At the r2SCAN level, SrBiCuS₃ (#63) shows an E(VB) − E(VB−1) of 0.00 eV.